Calculated properties

With HSE, we obtain for Cd4HgCl8 (space group C2/m) a calculated Eg^dir of 3.37 eV, a calculated band-gap energy (incl. SOC) of 2.21 eV and a calculated smallest direct gap including spin–orbit coupling (SOC) of 3.37 eV.
Calculations on GdYCr2O8 (space group I-4m2) with r²SCAN+U yield a calculated Eg^dir of 0.34 eV.
With HSEsol, we obtain for CuBiOSe (space group P4/nmm) a calculated Eg^dir of 1.29 eV.
Calculations on AlGaF6 (space group P312) with r²SCAN yield a calculated Eg^dir of 7.25 eV.
With HSE, we obtain for TcMg2NaN4 (space group Pmn2_1) a calculated Eg^dir of 3.09 eV and a calculated band-gap energy (incl. SOC) of 3.07 eV.
With r²SCAN, we obtain for NaCuHfTe2S (space group Cmcm) a calculated Eg^dir of 0.06 eV and a calculated band-gap energy (incl. SOC) of 0.00 eV.
Calculations on Cs2U3WO12 (space group C2/m) with HSE yield a calculated Eg^dir of 2.91 eV.
Calculations on AlTlCl4 (space group Pnma) with r²SCAN+rVV10 yield a calculated Eg^dir of 5.24 eV and a calculated band-gap energy (incl. SOC) of 4.72 eV.
Calculations on SnAu2SrSe4 (space group I222) with HSE yield a calculated Eg^dir of 1.43 eV, a calculated band-gap energy (incl. SOC) of 1.28 eV and a calculated smallest direct gap including spin–orbit coupling (SOC) of 1.40 eV.
With HSE, we obtain for CeBaTl2Se4 (space group P2/m) a calculated Eg^dir of 1.00 eV, a calculated band-gap energy (incl. SOC) of 0.59 eV and a calculated smallest direct gap including spin–orbit coupling (SOC) of 0.90 eV.
Calculations on Rb2NpPu2Se6 (space group C2/m) with r²SCAN+rVV10 yield a calculated Eg^dir of 0.62 eV.
Calculations on Sb5P6O24 (space group P1) with HSE yield a calculated Eg^dir of 2.34 eV and a calculated band-gap energy (incl. SOC) of 1.41 eV.
With HSE, we obtain for Sc2Te3 (space group Immm) a calculated Eg^dir of 1.31 eV and a density of 5.14 g cm⁻³. In the lab, Sc2Te3 (Sc2Te3 type, rhombohedral, R-3m) shows a density of 5.26 g/cm³ (298 K).
Calculations on MnAcO4 (space group I4_1/amd) with HSE yield a calculated Eg^dir of 3.13 eV and a calculated band-gap energy (incl. SOC) of 2.99 eV.
With HSE, we obtain for ScCu2YO4 (space group P-3m1) a calculated Eg^dir of 3.83 eV and a calculated band-gap energy (incl. SOC) of 3.72 eV.
Calculations on CsBaCrH6 (space group P3m1) with HSE yield a calculated Eg^dir of 4.31 eV.